the barium lutetium indium sulfide Ba2LuInS5 (Cmc21, #36) was studied in r2SCAN+rVV10, where its principal EFG component Vzz at the Lu site equals 6.03 ×10²¹ V/m², its asymmetry parameter η of the Lu EFG tensor equals 0.56, its absolute value of eQV_zz/h at the lutetium nucleus equals 509 MHz, its highest pure quadrupole resonance frequency of lutetium equals 106 MHz, its principal EFG component Vzz at the In site equals 11.8 ×10²¹ V/m² and its asymmetry parameter η of the In EFG tensor equals 0.78.
the lanthanum manganese germanide LaMn3Ge2 (P63/mmc, #194) was studied in r²SCAN, where its absolute value of eQV_zz/h at the germanium nucleus equals 11.8 MHz and its highest pure quadrupole resonance frequency of germanium equals 1.97 MHz.
Within r²SCAN, Zr5BN4 (I4/m) is found to have a formation energy of -1.7 eV/atom.
C10H11NO2 (P-1) was studied in r2SCAN+rVV10, where its energy separation between the two highest valence bands equals 0.01 eV.
Within r²SCAN, the Ho-Mn-Al compound HoMn4Al8 (I4/mmm, #139) is found to have a total mag. moment w/o 4f contribution of 0.00 μB per formula unit.
Al2 Ir2 Pd1 Zn1 Zr3 (Amm2, #38) was studied in r²SCAN, where its absolute value of eQV_zz/h at the zinc nucleus equals 8.03 MHz, its highest pure quadrupole resonance frequency of zinc equals 2.38 MHz, its principal EFG component Vzz at the Al site equals 1.10 ×10²¹ V/m², its asymmetry parameter η of the Al EFG tensor equals 0.35, its absolute value of eQV_zz/h at the aluminum nucleus equals 3.91 MHz and its highest pure quadrupole resonance frequency of aluminum equals 1.15 MHz.
Within r2SCAN+U, Al1 Ge1 Mn1 O5 (Pnnm, #58) is found to have an average volume per atom of 12 Å³ per atom.
F-43m CdTe(110) on I4mm BaSrTi2O6(100) [perovskite (110)] was studied in r2SCAN+rVV10, where its work per unit area to separate the interface into two free surfaces equals 0.568 J/m², its shortest nearest-neighbor distance across the interface equals 2.22 Å and its interface dipole potential step ΔV equals 0.715 eV.
Within r2SCAN+rVV10 with HSE06 band edges, cubic Tl2PtCl6(111) on a trigonal CaMg2As2(0001) substrate is found to have a ΔEv (Tl2PtCl6 relative to CaMg2As2) of -2.18 eV and a ΔEc (Tl2PtCl6 relative to CaMg2As2) of -1.47 eV.
the potassium sodium aluminum arsenide K2NaAlAs2 (Ibam, #72) was studied in r2SCAN+rVV10, where its energy above the convex hull equals 0.0 meV/atom, its cohesive energy equals 2.87 eV/atom and its density ρ equals 2.89 g/cm^3. As measured, K2NaAlAs2 (Ibam) has a density of 2.85 g/cm³ (orthorhombic, X-ray density).
Within r2SCAN+U+rVV10, the potassium lead titanium bromide KPb2TiBr8 (P-1, #2) is found to have an average volume per atom of 31 Å³ per atom.
K3NaN4Br2 (Cm) was studied in optB88-vdW, where its density of states within about 0.2 eV of the Fermi energy equals 0.568 states/eV per atom.
Interstitial H in CdGa4Sb4Se (R3m) was studied in HSE06, where its transition level ε(+/-) measured from the VBM equals 0.47 eV and its transition level ε(+/-) measured down from the CBM equals 0.32 eV.
Within r2SCAN+rVV10, C18H18N4O10S2 (P-1, #2) is found to have a shortest H–N distance of 1.02 Å, a shortest C–H distance of 1.08 Å, a shortest O–N distance of 1.23 Å, a first-neighbor distance r(C–C) of 1.38 Å and a shortest O–S distance of 1.46 Å.
Within r2SCAN+U, Ba3Ti2NbO9 (P-3m1) is found to have a largest magnetic moment from the spin density integrated over an atomic sphere of 0.22 Bohr magnetons.
C replacing P (CP) in barium phosphide BaP10 (Cmc21, #36) (crystallographic site 4a located at 0, 0.45, 0.94) was studied in r2SCAN with HSE06 band edges, where its emission linewidth at 300 K for electron capture by the 0 charge state equals 0.35 eV.